Simulation summary

r2SCAN meta-GGA gives orthorhombic perovskite EuRhO3 a rigidity modulus of 70.3 GPa, a tensile modulus of 188 GPa, a Poisson's ratio of 0.34, a density ρ of 8.48 g/cm³, a bulk modulus (K) of 194 GPa and a universal anisotropy factor AU of 0.71.
r²SCAN+rVV10 shifted to the HSE06 gap gives ordered Mg0.5Hg0.5Se (P3m1, no. 156) a calculated blueshift of the absorption onset from the bandgap of 0.03 eV, an energy at which direct absorption first reaches 10 per micrometre of 2.41 eV, a direct absorption coefficient at 589 nm of 7.8 per μm and a theoretical maximum power conversion efficiency of a 0.5 μm thick solar cell from direct absorption of 31.9 %.